Simulation summary

* ordered AlSb0.5P0.5 (110) surface (P-4m2, #115): r2SCAN+rVV10 specific surface energy 1.04 J/m2
* KNi2Sb2P2 (Immm), (100) surface, 12.6 Å film: MACE-MPA-0 (machine-learned potential) specific surface energy 0.56 J/m2
* Ag2CrTe4 (silver chromium telluride) (Imma, #74), (010) facet, top layer half a layer of Ag, then Te: r2SCAN+rVV10 specific surface energy 0.28 J/m2
* Zn16TiW7O32 (zinc titanium tungsten oxide) (C2, #5), (110) facet: r2SCAN+U specific surface energy 0.49 J/m2
* Os-Nb-Ga compound Os2NbGa (Fm-3m, #225), (210) facet: r²SCAN specific surface energy 2.98 J/m2
* La3B2N4 (100) surface (Immm, #71), 5.4 Å thick: HSE06 (remark: doubtful: it includes the strain energy of another functional's geometry) specific surface energy 1.30 J/m2
* PdGe64 (palladium germanide) (R-3m, #166), (10-11) facet: r²SCAN specific surface energy 1.03 J/m2
* Heusler Ni2NbGa (110) surface, spin polarisation off: GGA-PBEsol specific surface energy 2.08 J/m2
* ScTe (scandium telluride) (P6_3/mmc, #194), (10-10) facet: r²SCAN specific surface energy 0.56 J/m2
* Li3Mn4N4 (I-42m), (213) surface: r²SCAN specific surface energy 0.67 J/m2
* Ca5P3F (0001) surface (P6_3/mcm, #193), top layer half a layer of Ca2F, then Ca3P3: r²SCAN specific surface energy 0.67 J/m2
* LiVMoO6 (P-1), (101) surface: r²SCAN specific surface energy 0.30 J/m2